Simulation summary

[r2SCAN meta-GGA] Ir2MgZn in #12: nearest neighbours (Ir–Zn) = 2.62 Å, nearest neighbours (Mg–Ir) = 2.68 Å
[r2SCAN+U] CsBaTiF6 in Imma: nearest neighbours (Ti–F) = 1.95 Å, nearest neighbours (Ba–F) = 2.52 Å, nearest neighbours (Cs–F) = 2.96 Å
[r2SCAN meta-GGA] Co2InMg2 in #71: nearest neighbours (Co–Co) = 2.33 Å, nearest neighbours (Co–In) = 2.57 Å, nearest neighbours (Mg–Co) = 2.73 Å
[r2SCAN meta-GGA] Cd2CuO8P2 in #2: nearest neighbours (P–O) = 1.53 Å, nearest neighbours (Cu–O) = 1.92 Å, nearest neighbours (Cd–O) = 2.25 Å
[r2SCAN meta-GGA] Al3Mg2Si2 in #12: nearest neighbours (Si–Si) = 2.33 Å, nearest neighbours (Al–Si) = 2.56 Å, nearest neighbours (Mg–Si) = 2.70 Å
[r2SCAN meta-GGA] Cu3FePd12 in #123: nearest neighbours (Fe–Pd) = 2.71 Å, nearest neighbours (Pd–Cu) = 2.71 Å, nearest neighbours (Pd–Pd) = 2.71 Å
[r2SCAN meta-GGA] AgBiOTe in #129: nearest neighbours (Bi–O) = 2.37 Å, nearest neighbours (Ag–Ag) = 2.89 Å, nearest neighbours (Ag–Te) = 2.90 Å
[r2SCAN+rVV10] CsSrPS4 in P21/m: nearest neighbours (P–S) = 2.03 Å, nearest neighbours (Sr–S) = 2.98 Å, nearest neighbours (Cs–S) = 3.51 Å
[r2SCAN meta-GGA] AgF3Rb in #140: nearest neighbours (Ag–F) = 2.11 Å, nearest neighbours (Rb–F) = 3.08 Å
[r2SCAN+rVV10] C16H15NO5 in P21: nearest neighbours (C–H) = 1.08 Å, nearest neighbours (C–O) = 1.21 Å, nearest neighbours (C–C) = 1.36 Å, nearest neighbours (C–N) = 1.37 Å
[r2SCAN+rVV10] PdTaTe5 in #63: nearest neighbours (Pd–Te) = 2.69 Å, nearest neighbours (Ta–Te) = 2.83 Å
[r2SCAN meta-GGA] BiRh7 in #225: nearest neighbours (Rh–Bi) = 2.76 Å, nearest neighbours (Rh–Rh) = 2.76 Å
[r2SCAN meta-GGA] Li3Cr2TiS6 in C2/m: nearest neighbours (Cr–S) = 2.42 Å, nearest neighbours (Ti–S) = 2.48 Å, nearest neighbours (Li–S) = 2.56 Å
[r2SCAN+rVV10] AcLa2Rb3Se6 in #12: nearest neighbours (La–Se) = 3.04 Å, nearest neighbours (Ac–Se) = 3.11 Å, nearest neighbours (Rb–Se) = 3.43 Å
[r2SCAN meta-GGA] AgAsO6Te in #163: nearest neighbours (As–O) = 1.85 Å, nearest neighbours (Te–O) = 1.94 Å, nearest neighbours (Ag–O) = 2.48 Å
[r2SCAN+U] K2UBr2Cl4 in C2/m: nearest neighbours (U–Cl) = 2.62 Å, nearest neighbours (U–Br) = 2.82 Å, nearest neighbours (K–Cl) = 3.25 Å
[r2SCAN+rVV10] O8PdS2 in #12: nearest neighbours (S–O) = 1.42 Å, nearest neighbours (Pd–O) = 2.00 Å
[r2SCAN+U+rVV10] Cs3TlMn2Cl9 in P-3m1: nearest neighbours (Mn–Cl) = 2.48 Å, nearest neighbours (Tl–Cl) = 2.79 Å, nearest neighbours (Cs–Cl) = 3.65 Å
[r2SCAN meta-GGA] BiInPd2 in #123: nearest neighbours (Pd–In) = 2.80 Å, nearest neighbours (Pd–Bi) = 3.10 Å
[r2SCAN meta-GGA] AlCrMgS4 in #74: nearest neighbours (Al–S) = 2.42 Å, nearest neighbours (Mg–S) = 2.42 Å, nearest neighbours (Cr–S) = 2.43 Å
[r2SCAN meta-GGA] MgCoAl3 in Pnma: nearest neighbours (Co–Al) = 2.36 Å, nearest neighbours (Mg–Co) = 2.74 Å
[r2SCAN meta-GGA] Ag2Ga2Mg4Zn in #2: nearest neighbours (Ga–Ga) = 2.54 Å, nearest neighbours (Ag–Zn) = 2.75 Å, nearest neighbours (Mg–Ag) = 2.77 Å, nearest neighbours (Mg–Zn) = 2.78 Å
[r2SCAN meta-GGA] L12 CrPt3: nearest neighbours (Cr–Pt) = 2.76 Å
[r2SCAN meta-GGA] Ba2In3Ir2 in #12: nearest neighbours (Ir–In) = 2.72 Å, nearest neighbours (Ba–Ir) = 3.14 Å
[r2SCAN meta-GGA] TiZr in #38: nearest neighbours (Ti–Ti) = 2.91 Å, nearest neighbours (Zr–Ti) = 2.93 Å
[r2SCAN meta-GGA] BiO3Sc in #14: nearest neighbours (Sc–O) = 2.05 Å, nearest neighbours (Bi–O) = 2.14 Å
[r2SCAN meta-GGA] GeHfRh4Zn2 in #123: nearest neighbours (Rh–Ge) = 2.58 Å, nearest neighbours (Rh–Zn) = 2.58 Å, nearest neighbours (Hf–Rh) = 2.71 Å
[r2SCAN meta-GGA] SrAu2Ga5 in C2/m: nearest neighbours (Au–Ga) = 2.57 Å, nearest neighbours (Sr–Au) = 3.29 Å
[r2SCAN meta-GGA] Sr3PtSn3 in C2/m: nearest neighbours (Pt–Sn) = 2.74 Å, nearest neighbours (Sn–Sn) = 2.94 Å, nearest neighbours (Sr–Sn) = 3.34 Å, nearest neighbours (Sr–Pt) = 3.36 Å
[r2SCAN+rVV10] Cs3Pr2ScSe6 in C2/m: nearest neighbours (Sc–Se) = 2.78 Å, nearest neighbours (Pr–Se) = 2.98 Å, nearest neighbours (Cs–Se) = 3.53 Å
[r2SCAN meta-GGA] Cr3GaPd12 in #123: nearest neighbours (Pd–Ga) = 2.73 Å, nearest neighbours (Pd–Pd) = 2.73 Å, nearest neighbours (Cr–Pd) = 2.75 Å
[r2SCAN meta-GGA] A15 PdTi3: nearest neighbours (Ti–Ti) = 2.53 Å, nearest neighbours (Ti–Pd) = 2.83 Å